{"compound": "K3Co5O10", "space_group": "C2221", "method": "r²SCAN+U+rVV10", "volume of the conventional unit cell [Å³]": 851.0, "number of formula units Z": 4}
{"compound": "orthorhombic TaNbNi", "space_group": "Ima2", "method": "vdW-DF3-opt2", "volume of the conventional unit cell [Å³]": 184.8, "number of formula units Z": 4}
{"compound": "In3SnO6", "space_group": "R-3", "method": "HSE06", "volume of the conventional unit cell (hexagonal axes) [Å³]": 807.0, "number of atoms in the cell": 60}
{"compound": "monoclinic InBiTe2", "space_group": "C2/m", "method": "PBEsol", "volume of the conventional unit cell [Å³]": 590.9, "number of formula units Z": 4}
{"compound": "rhombohedral YbBi2Te4", "space_group": "R-3m", "method": "r²SCAN+rVV10", "volume of the conventional unit cell (hexagonal axes, Z = 3) [Å³]": 715.5}
{"compound": "CsAg2YCl6", "space_group": "R-3", "method": "SevenNet-l3i5 (machine-learned potential)", "volume of the conventional unit cell (hexagonal axes, Z = 3) [Å³]": 1061}
{"compound": "F", "space_group": "I4/mmm", "method": "optB88-vdW", "volume of the conventional unit cell (2 atoms) [Å³]": 21.23, "volume per atom [Å³]": 10.61}
{"compound": "RuPtNiAl3", "space_group": "P4mm", "method": "r2SCAN", "volume of the conventional unit cell [Å³]": 78.77, "number of formula units Z": 1}